Calculations on CdTe(111)B/Lu2SiO5(11-1) with r2SCAN+rVV10 with HSE06 band edges yield a valence offset (film less substrate) of 2.98 eV and a conduction offset (film less substrate) of -2.25 eV.
With r2SCAN+rVV10 with HSE06 band edges, we obtain for P-4m2 InGaP2(112) [zincblende (110)] on F-43m InSb(110) a valence offset (film less substrate) of -0.69 eV and a conduction offset (film less substrate) of 1.00 eV.